Within r²SCAN, Ba5SrO6 (C2/m) is found to have a hole Frohlich coupling of 5.07, a hole polaron binding of 276 meV and a mean longitudinal polar phonon of 50 meV.